Calculated properties

r2SCAN+rVV10 predicts that potassium plutonium selenide (K2PuSe3) in C2/m, no. 12 has an electron mass (along a) of 5.2 m_e and an electron mass (along b) of 14 m_e.

DFT (r2SCAN) predicts that Zr5CN4 in R-3m has an interband ε2 (3 eV) of 1.9 and an interband ε2 (5 eV) of 6.9.

DFT (r2SCAN) gives nickel gallium germanide (Ni4GaGe) in Pmc21, no. 26 a colour CIELAB (L*) of 79, a colour CIELAB (a*) of 1, a colour CIELAB (b*) of 9 and a colour CIELAB (C*) of 9.

r2SCAN + SOC predicts that HfMn4In in F-43m has a magnetic anisotropy constant of -1.19 MJ/m³ and a magnetic anisotropy energy of -0.18 meV per magnetic atom.

DFT (r2SCAN) predicts that neodymium hafnium sulfide (Nd2HfS5) in Pnma, no. 62 (at 300 K) has a lattice thermal conductivity of 3.0 W/(m K), an isotopically pure lattice thermal conductivity of 3.0 W/(m K), a lattice thermal conductivity in 100 nm grains of 2.0 W/(m K), a lattice thermal diffusivity of 1.7 mm²/s, an isochoric heat capacity of 1.78 MJ/(m³ K) and a heat capacity weighted anharmonic linewidth percent of frequency of 1.9.

DFT (r2SCAN) predicts that strontium silver gallium silicide (SrAgGa2Si) in Imm2, no. 44 has a volume of 20.5 Å³ per atom.

DFT-LDA predicts that AlB2-type yttrium disilicide (+1.6% uniaxial strain along [0001]) has a lowest optical phonon at the zone centre (negative if imaginary) of 113.4 cm⁻¹.

DFT (r2SCAN) predicts that Ba2PtAg intermetallic in P21/m, no. 11 has a mean Bader basin volume (Ba) of 30.0 Å³, a mean Bader basin volume (Pt) of 36.7 Å³ and a mean Bader basin volume (Ag) of 33.0 Å³.

DFT (r2SCAN) gives CaAlSiH in P3m1, no. 156 a theoretical least direct gap of 1.45 eV.

DFT (r2SCAN) predicts that ordered Mg2.5Zn0.5Cu2 in P4/mmm, no. 123 has an energy of formation of -0.07 eV per atom.

r2SCAN with HSE06 band edges gives Li substituting for Sr (Li_Sr) in strontium yttrium fluoride (SrYF5) in C2/c, no. 15 (remark: further charges may be stable) a unpaired electrons (charge 0) of 1 and a unpaired electrons (charge -1) of 0.00.

r2SCAN+U and HSE06 gives yttrium bismuth chromium oxide (YBi3Cr4O12) in Pm, no. 6 a strongest infrared line of 425 cm-1, a strongest infrared line's intensity of 1716 km/mol, a total infrared intensity of 21734 km/mol and a highest polar longitudinal frequency of 681 cm-1.

hybrid DFT (HSE06) gives calcium magnesium selenide (Ca2MgSe3) in Immm, no. 71 a theoretical band gap of 3.23 eV.

r2SCAN+rVV10 with HSE06 band edges gives Sn on S's site in 2H-WS2 in P63/mmc a unpaired electrons (charge +1) of 1, a unpaired electrons (charge -1) of 1 and a unpaired electrons (charge -2) of 0.00.

r2SCAN+rVV10 gives La5As4Se in Immm, no. 71 a bulk modulus of 73 GPa.

DFT (r2SCAN) gives calcium yttrium niobium oxide (Ca2YNbO6) in C2/m, no. 12 an electron mass (along b) of 0.59 m_e, an electron mass (along c) of 0.91 m_e and an electron mass (normal to the bc plane) of 4.4 m_e.